First-principles data

According to PBE, Ag8SiS6 in Pna21 (remark: it relaxed far from the starting structure) has a formation enthalpy of -0.20 eV per atom.
At the r²SCAN level, the (001) surface of La2ScSi in I4/mmm shows a surface formation energy of 0.64 J m-2.
According to HSE06, Rb3Pm2TmTe6 in No. 12 (remark: 4f levels left out) has a calculated smallest direct band-gap energy E_g,dir of 2.53 eV.
According to r²SCAN, La6NiIr3 in P21/m has a mean Bader effective charge Q_B of La of 1.23 e, a mean Bader effective charge Q_B of Ni of -1.43 e and a mean Bader effective charge Q_B of Ir of -1.99 e.
At the HISS level, a (110)-oriented film of Sr2Au2Bi (about 14 Å thick, orientation given in the ordered crystal's axes, with barium in place of the outermost strontium) shows a calculated bandgap energy of 0.00 eV.
According to r²SCAN, CaLa3Cu2 in No. 26 has a R at λ = 450 nm of 51 %, a R at λ = 550 nm of 63 %, a R at λ = 633 nm of 64 % and a R at λ = 650 nm of 64 %.
According to PET-OMat-S (machine-learned potential), Ag5In in No. 12 has a G_Hill of 19.00 GPa, an E_Hill of 52.84 GPa, a Poisson's ratio (Hill) of 0.391, a speed of sound (longitudinal, polycrystalline) of 3.299 km s⁻¹, a v_t (polycrystal) of 1.396 km s⁻¹ and a Debye temperature from elastic wave velocities of 177.4 K.
According to r²SCAN, Ti3Ni2Pd2P4 in No. 6 has an average Bader volume of Ti of 9.7 Å3, an average Bader volume of Ni of 11.5 Å3, an average Bader volume of Pd of 16.7 Å3 and an average Bader volume of P of 17.8 Å3.
At the r²SCAN level, La2ZnAs4 in I-4m2 shows a R at λ = 450 nm of 38 %, a R at λ = 550 nm of 35 %, a R at λ = 633 nm of 35 % and a R at λ = 650 nm of 35 %.
At the PBEsol0 level, NaAg3HfTe4 in No. 215 shows a calculated bandgap energy of 2.98 eV.
According to AM05, a neutral V_Y center in Na2YScSe4 in No. 10 (32-atom supercell, elemental reference states) (remark: doubtful: it includes the strain energy of another functional's geometry) has a ΔE_f of 8.07 eV.
According to r²SCAN, Mg3PCl3 in Pm has a softest optical mode frequency at q = 0 (negative if unstable) of 64.29 1/cm, a one-third of the trace of the high-frequency dielectric tensor of 3.135 and a mean long-wavelength refractive index of 1.770.
At the r2SCAN + spin-orbit coupling level, Eu2H3Br in No. 164 shows a spin magnetization μ₀M of 1.61 T.
According to HSE06, a (0 0 1) slab of Sn2H3CPO3Cl2 in No. 2 (Cl-terminated, with Sn beneath, from the bulk band edges) has an E_vac − E_CBM of 3.40 eV.
According to r²SCAN, Y2NiIrAl in Imm2 has an average Bader volume of Y of 15.7 Å3, an average Bader volume of Ni of 21.3 Å3, an average Bader volume of Ir of 31.0 Å3 and an average Bader volume of Al of 13.5 Å3.
At the HSE06 level, C6H12CaO14P2 in P-1 shows a high-frequency dielectric constant of 2.44, a refractive index (RI) of 1.56, a n_max − n_min of 0.180, a below-gap reflectance of 0.048 and an optical polarizability of 26.1 Å³ per formula unit.